{"formula": "AlCuCoRu", "sg": "#99", "case": "[001]–[110] shear strain: +2.25%", "xc": "PBEsol+SOC", "electronic density of states near the Fermi level (within about 0.2 eV) [states/eV per atom]": 1.177, "largest local spin magnetic moment μ_spin [Bohr magnetons]": 1.020, "magnitude of the largest atomic orbital magnetic moment [Bohr magnetons]": 0.066}
{"formula": "NiCo6P4", "sg": "#187", "xc": "DFT (r2SCAN)", "plasma frequency ω_p [eV]": 1.94, "square root of the mean-square Fermi velocity [×10⁵ m/s]": 1.98, "ρλ [×10⁻¹⁶ Ω m²]": 29.1, "minimum plasma energy ħω_p [eV]": 1.79, "ħω_p (max) [eV]": 2.20, "ρλ along the most favorable axis [×10⁻¹⁶ Ω m²]": 22.5}